Compound & Symmetry & Method & Remark & Pugh ratio (K/G) & Speed of longitudinal sound waves [km s⁻¹] & Transverse acoustic velocity [km s⁻¹] & Debye velocity [km s⁻¹] & Debye temperature [K] & Lower limit of lattice thermal conductivity [W/(m·K)] \\
\hline
Fe3GaC & R-3m & DFT-r2SCAN & metallic, and in good metals electrons carry most of the heat & 2.01 & 5.99 & 3.28 & 3.65 & 485 & 1.4 \\
BaMg4Ge3 & P4/mmm & DFT-r2SCAN & metallic, and in good metals electrons carry most of the heat & 1.15 & 5.27 & 3.34 & 3.68 & 383 & 0.81 \\
Sr2Y2Bi2P & I4/mmm & r²SCAN+rVV10 & metallic, and in good metals electrons carry most of the heat & 1.75 & 3.76 & 2.14 & 2.38 & 220 & 0.43 \\
LaMnGaO5 & Pbam & r²SCAN+U & - & 2.28 & 6.88 & 3.62 & 4.05 & 528 & 1.5 \\
CaCuP4O12 & C2/c & DFT-r2SCAN & - & 2.08 & 4.59 & 2.48 & 2.77 & 354 & 0.98 \\
langasite-type La3Ga5SnO14 & - & DFT-r2SCAN & - & 2.92 & 5.79 & 2.81 & 3.16 & 396 & 1.1 \\
TiIrSn & Cm & DFT-r2SCAN & - & 2.25 & 4.82 & 2.55 & 2.85 & 319 & 0.78 \\
Ti4NbMn & C2/m & DFT-r2SCAN & metallic, and in good metals electrons carry most of the heat & 2.56 & 6.10 & 3.09 & 3.47 & 410 & 1.1 \\
Y3BiTe2 & Immm & r²SCAN+rVV10 & metallic, and in good metals electrons carry most of the heat & 2.01 & 4.00 & 2.19 & 2.44 & 234 & 0.49 \\
Fe2OF3 & Imma & r²SCAN+U & - & 2.83 & 6.65 & 3.26 & 3.66 & 481 & 1.4 \\
SnBi3 & R-3m & r²SCAN+rVV10 & metallic, and in good metals electrons carry most of the heat & 2.72 & 2.34 & 1.16 & 1.30 & 120 & 0.25 \\
Y3Mg3CuSi2 & P-62m & DFT-r2SCAN & metallic, and in good metals electrons carry most of the heat & 1.34 & 6.06 & 3.70 & 4.09 & 440 & 0.98 \\
TiTe5 & Cm & r²SCAN+rVV10 & - & 1.62 & 2.67 & 1.55 & 1.72 & 164 & 0.33 \\
alpha-silver aluminate & - & DFT-r2SCAN & - & 2.77 & 6.41 & 3.16 & 3.55 & 475 & 1.4 \\
Sc4Ni3Pt & R-3m & DFT-r2SCAN & metallic, and in good metals electrons carry most of the heat & 2.62 & 5.15 & 2.59 & 2.90 & 342 & 0.90 \\
TiCo2Ni & P4/mmm & DFT-r2SCAN & metallic, and in good metals electrons carry most of the heat & 1.93 & 6.34 & 3.51 & 3.91 & 515 & 1.5 \\
Ti8C3N2 & C2/m & DFT-r2SCAN & metallic, and in good metals electrons carry most of the heat & 1.55 & 8.43 & 4.96 & 5.50 & 714 & 1.9 \\
CsGe & I41/acd & DFT-r2SCAN & - & 1.85 & 2.42 & 1.36 & 1.51 & 133 & 0.25 \\
CsErZnSe3 & Cmcm & r²SCAN+rVV10 & - & 1.50 & 3.17 & 1.88 & 2.08 & 202 & 0.41 \\
CsAmS2 & R-3m & r²SCAN+rVV10 & - & 1.78 & 3.48 & 1.97 & 2.19 & 210 & 0.43 \\
ordered Mg0.5Zn0.5HfRh2 & R-3m & DFT-r2SCAN & metallic, and in good metals electrons carry most of the heat & 2.31 & 5.03 & 2.63 & 2.95 & 352 & 0.92 \\
Y2PdPt3Si4 & P-4m2 & DFT-r2SCAN & metallic, and in good metals electrons carry most of the heat & 3.01 & 4.97 & 2.38 & 2.68 & 310 & 0.81 \\
BaSc4Zn5 & P4/mmm & DFT-r2SCAN & metallic, and in good metals electrons carry most of the heat & 1.68 & 4.70 & 2.71 & 3.01 & 326 & 0.75 \\
La6YAl & P4/mmm & DFT-r2SCAN & metallic, and in good metals electrons carry most of the heat & 1.74 & 3.09 & 1.76 & 1.96 & 181 & 0.35 \\